Simulation summary

rhombohedral PdPtI4 [R-3] by HSE06+D3 → magnetic moment 0.00 μB/formula unit
orthorhombic Rb2AgNbSe4 [Fddd] by r²SCAN+rVV10 → magnetic moment 0.00 μB/formula unit
cubic Ce3Pd3Bi4 [I-43d] by AM05 → magnetic moment 0.00 μB/formula unit
tetragonal Fe2VAl [I4/mmm] by DFT (r2SCAN) → magnetic moment 0.00 μB/formula unit